Simulation summary

Fe2MnNi (P2/m, monoclinic) by PBE (remark: not the ground state) => conventional cell volume (4 atoms) 43.50 Å³
Pd2Cu (P63/mmc) by AM05 => conventional cell volume (Z = 2) 81.38 Å³
ordered HgSe0.5Te0.5 (Pmm2, orthorhombic) by BEEF-vdW => conventional cell volume 420.8 Å³, number of atoms in the cell 12
ZnMn2Te3 (P-3m1, trigonal) by SevenNet-l3i5 (machine-learned potential) (remark: doubtful: it relaxed to a cell whose proportions differ from the given one's by over 8%) => conventional cell volume (12 atoms) 283.8 Å³
C10H12N2O2 (P-1, triclinic) by r²SCAN+rVV10 => conventional cell volume 444.1 Å³, number of atoms in the cell 52
Na4CrO5 (I4) by r2SCAN => conventional cell volume (Z = 2) 237.4 Å³
VCu3 (P63/mmc) by PBEsol (remark: not the ground state) => conventional cell volume 95.96 Å³, number of atoms in the cell 8
TiTaNi2Si4 (Pmm2, orthorhombic) by SCAN+rVV10 => conventional cell volume 104.9 Å³, number of atoms in the cell 8, volume per atom 13.12 Å³
Sn2SeTe (R-3m) by PBE => conventional cell volume (hexagonal axes) 361.1 Å³, number of formula units Z 3
PbAlF5 (P2/c, monoclinic) by r2SCAN => conventional cell volume (14 atoms) 176.3 Å³, volume per atom 12.59 Å³
LaNi2Sn (R-3m) by HSE12s+SOC => conventional cell volume (hexagonal axes, Z = 3) 240.2 Å³, volume per atom 20.01 Å³
TlLaSe2 (Amm2, orthorhombic) by HSEsol => conventional cell volume (Z = 2) 209.9 Å³, volume per atom 26.24 Å³
RbLaSe2 (R-3m, rhombohedral) by r²SCAN+rVV10 => conventional cell volume (hexagonal axes) 404.9 Å³, number of atoms in the cell 12, volume per atom 33.74 Å³
ordered Sn0.5Si0.5O2 (Cmmm, orthorhombic) by SevenNet-0 (machine-learned potential) => conventional cell volume 122.8 Å³, number of atoms in the cell 12, volume per atom 10.24 Å³
ZrSiO4 (P4/mmm, tetragonal) by PBEsol => conventional cell volume 56.89 Å³, number of formula units Z 1
HfTiNb2C2N2 (P3m1, trigonal) by r2SCAN => conventional cell volume 87.48 Å³, number of formula units Z 1
FeRhO3 (R3c, rhombohedral) by r²SCAN+U => conventional cell volume (hexagonal axes) 311.7 Å³, number of formula units Z 6
CaRhN (P42/mmc, tetragonal) by TPSS => conventional cell volume (6 atoms) 97.51 Å³, volume per atom 16.25 Å³
ZnPb4Se5 (I-4m2) by GFN1-xTB (tight binding) (remark: doubtful: it relaxed to a cell whose proportions differ from the given one's by over 8%) => conventional cell volume (20 atoms) 686.8 Å³
Sr2TiSiO6 (P-1, triclinic) by r2SCAN => conventional cell volume 1150 Å³, number of formula units Z 8
TcPdO4 (P21/c, monoclinic) by SevenNet-l3i5 (machine-learned potential) => conventional cell volume (12 atoms) 136.6 Å³
CdHg5S6 (Pm, monoclinic) by PBE => conventional cell volume (Z = 1) 320.9 Å³, volume per atom 26.74 Å³
Nb by rSCAN => conventional cell volume 36.39 Å³, number of atoms in the cell 2
Bi4Se5S (C2/m, monoclinic) by r²SCAN+rVV10 => conventional cell volume 596.0 Å³, number of formula units Z 2